Calculated properties

SevenNet-0 (machine-learned potential) gives orthorhombic Ag1 As1 K2 in Cmcm a volume of the unit cell (Z = 4) of 501.8 Å³.
r²SCAN gives Sr2Cu3O5 in Immm a volume of the unit cell (20 atoms) of 247.2 Å³.
r²SCAN predicts that Si2SeS3 in C2 has a volume of the unit cell of 280.1 Å³ and a number of formula units Z of 2.
PBEsol predicts that orthorhombic Ag1 K2 Sb1 in Cmcm has a volume of the unit cell (Z = 4) of 530.8 Å³ and a volume per atom of 33.17 Å³.
PBE+D3(BJ) predicts that monoclinic Hf1 S8 Sn2 Zr1 in Pm has a volume of the unit cell (12 atoms) of 268.1 Å³.
r²SCAN+rVV10 predicts that monoclinic cadmium monochloride (CdCl) in P2₁/m has a volume of the unit cell (Z = 4) of 217.6 Å³.
r²SCAN+U gives rhombohedral Ag1 F6 Fe1 Li2 in R3 a volume of the unit cell (hexagonal axes, 30 atoms) of 344.4 Å³.
PET-OMat-S+D3(BJ) (machine-learned potential) gives rhombohedral ordered In₀.₅Ga₀.₅Se in R3m a volume of the unit cell (hexagonal axes) of 321.5 Å³ and a number of atoms in the cell of 12.
PBEsol+D3(BJ) gives MgHgS2 in R3m a volume of the unit cell (hexagonal axes, 12 atoms) of 282.8 Å³.
r²SCAN gives MoB2O6 in Ibam a volume of the unit cell of 401.0 Å³, a number of atoms in the cell of 36 and a volume per atom of 11.14 Å³.
HSE06+D3 predicts that orthorhombic Ge1 Te4 Zr1 in Cmc2₁ has a volume of the unit cell of 654.2 Å³ and a number of atoms in the cell of 24.
r²SCAN+rVV10 predicts that orthorhombic Mg1 O4 Sn3 in Amm2 has a volume of the unit cell (Z = 2) of 273.3 Å³.
HSE06 gives cubic Ag1 Mg2 Sc1 in F-43m a volume of the unit cell (Z = 4) of 325.4 Å³ and a volume per atom of 20.34 Å³.
r²SCAN+D4 predicts that ScZr2O5Br in P21/c has a volume of the unit cell of 504.0 Å³ and a number of formula units Z of 4.
r²SCAN gives tetragonal Mo3 Ta1 in P4/mmm a volume of the unit cell of 64.76 Å³, a number of atoms in the cell of 4 and a volume per atom of 16.19 Å³.
r²SCAN+rVV10 gives tetragonal Br4 Gd1 Li1 in I4₁/a a volume of the unit cell (24 atoms) of 649.0 Å³.